Calculated properties

Q: What does r2SCAN+D3(BJ) give for VSnS3Se (P3m1) (on the lattice of VPtS3Se)?
A: The average DOS within approximately ±0.2 eV of the Fermi level is 0.246 states/eV per atom, the spin polarization ratio near the Fermi energy is 84.92 % and the highest spin magnetic moment among all atomic sites is 1.248 Bohr magnetons.

Task: estimate the HSE03 result for intermetallic Mg4Zn3 (P6/mmm, hexagonal).
Answer: average DOS within approximately ±0.4 eV of the Fermi level 0.285 states/eV per atom

Q: What does PBEsol give for intermetallic MnIr2 (Immm, orthorhombic)?
A: The intrinsic (phonon-limited) resistivity along the easy transport direction at 300 K is 13.22 uOhm cm, the abs(mean current spin polarization), e–ph scattering only is 0.00 % and the maximum spin polarization of the phonon-limited current over all directions is 0.00 %.

Q: What does HSE06 + SOC give for mobile holes (h⁺) in strontium calcium sulfide Sr3CaS4 (Cmmm, orthorhombic)?
A: The Seebeck coefficient α for a doping density of 1e+18/cm³ at 900 K is 716 μV/K, the Seebeck coefficient α for a doping density of 1e+19/cm³ at 900 K is 518 μV/K, the Seebeck coefficient α for a doping density of 1e+20/cm³ at 900 K is 324 μV/K and the Seebeck coefficient α for a doping density of 1e+21/cm³ at 900 K is 153 μV/K.